Calculated properties

ScTaBe<sub>2</sub>B<sub>2</sub> (P-6m2) | DFT (r2SCAN) | bulk modulus: 178 GPa
ordered CdS<sub>0.5</sub>Te<sub>0.5</sub> (P3m1) | DFT-PBEsol | bulk modulus: 48 GPa
RbMn<sub>2</sub>AlO<sub>6</sub> (Cmcm) | r2SCAN+rVV10 | bulk modulus: 76 GPa
ordered AlP<sub>0.5</sub>Sb<sub>0.5</sub> (P-4m2) | PET-OMAD-S (machine-learned potential) | bulk modulus: 65 GPa
pyrite-type NiP<sub>2</sub> | PET-OMAD-S (machine-learned potential) | bulk modulus: 165 GPa
MgCdZnO<sub>3</sub> (P2<sub>1</sub>/m) | DFT-PBEsol | bulk modulus: 157 GPa
Al3Ag (P4/mmm) | DFT-PBEsol | bulk modulus: 93 GPa
ZrPtGe (F-43m) | PET-OMAD-S (machine-learned potential) | bulk modulus: 149 GPa
NiPtCl<sub>6</sub> (R3) | r2SCAN+rVV10 | bulk modulus: 24 GPa
Ti<sub>2</sub>NbTaN<sub>4</sub> (Cmmm) | DFT-PBEsol | bulk modulus: 323 GPa
Th4CN3 (Pm-3m) | DFT (r2SCAN) | bulk modulus: 177 GPa
ordered Ta<sub>0.25</sub>Nb<sub>0.75</sub>P (C2) | PET-OMAD-S (machine-learned potential) | bulk modulus: 183 GPa
Ti<sub>3</sub>Sn<sub>2</sub>O<sub>8</sub> (R-3m) | r2SCAN+rVV10 | bulk modulus: 45 GPa
Co<sub>3</sub>Al<sub>3</sub>Cr<sub>2</sub>O<sub>12</sub> (R-3) | r2SCAN+U | bulk modulus: 238 GPa
zinc blende BP (F-43m), +0.75% (110) biaxial strain | DFT-PBEsol | bulk modulus: 161 GPa; vs observed: unstrained BP (diamond-like, F-43m): bulk modulus 174 GPa
α-GaN, +1.6% (11-20) biaxial strain | DFT-PBEsol | bulk modulus: 172 GPa; vs observed: unstrained GaN (hexagonal, P63mc): bulk modulus 188 GPa
Li<sub>3</sub>AgBr<sub>4</sub> (Pm-3m) | PET-OMAD-S (machine-learned potential) | bulk modulus: 36 GPa
NdMg<sub>3</sub> (R-3m), spin-unpolarized | DFT-PBE | bulk modulus: 37 GPa
NiAl(BO<sub>3</sub>)<sub>2</sub> (P-1) | r2SCAN+U | bulk modulus: 188 GPa
Ni5Fe4S8 (F-43m) | DFT (r2SCAN) | bulk modulus: 77 GPa
W3Re (P42/mmc) | DFT-PBEsol | bulk modulus: 331 GPa
SnNbS2 (P63/mmc) | DFT (r2SCAN) | bulk modulus: 76 GPa
MoO<sub>3</sub> (Pm-3m) | r2SCAN+U | bulk modulus: 232 GPa
Mn<sub>3</sub>O<sub>4</sub>(OH)<sub>2</sub> (C2) | r2SCAN+U | bulk modulus: 155 GPa
Nb (Im-3m) | DFT (LDA) | bulk modulus: 190 GPa; vs observed: bulk modulus 170 GPa (polycrystal, 293 K)
GaB<sub>2</sub>P<sub>3</sub> (P3m1) | DFT-PBE | bulk modulus: 115 GPa
W2AlSi3 (P4mm) | DFT (r2SCAN) | bulk modulus: 217 GPa
Al (Fm-3m), under 6 GPa pressure | PET-OMAD-S (machine-learned potential) | bulk modulus: 111 GPa; vs observed: Al (Fm-3m) at ambient pressure: bulk modulus 75 GPa (293 K)
Li<sub>2</sub>EuSn (Fm-3m) | r2SCAN+rVV10 | bulk modulus: 37 GPa
InGaAlN<sub>3</sub> (P3m1) | MACE-MPA-0 (machine-learned potential) | bulk modulus: 156 GPa
chalcopyrite AgAlTe<sub>2</sub> | DFT-PBEsol | bulk modulus: 50 GPa
Ti<sub>3</sub>Co<sub>5</sub>B<sub>2</sub> (P4/mbm) | DFT-PBE | bulk modulus: 223 GPa